orthorhombic ordered Sn0.5Ge0.5O2 (No. 65), holes
functional: HSE06 + spin-orbit coupling
Seebeck coefficient at 900 K (doping 1e+18 per cm³): 695 μV/K
Seebeck coefficient at 900 K (doping 1e+19 per cm³): 497 μV/K
Seebeck coefficient at 900 K (doping 1e+20 per cm³): 302 μV/K
Seebeck coefficient at 900 K (doping 1e+21 per cm³): 139 μV/K

triclinic MgGe2O5 (No. 2), negative charge carriers (e⁻)
functional: HSE06 + spin-orbit coupling
Seebeck coefficient at 900 K (doping 1e+18 per cm³): -498 μV/K
Seebeck coefficient at 900 K (doping 1e+19 per cm³): -302 μV/K
Seebeck coefficient at 900 K (doping 1e+20 per cm³): -128 μV/K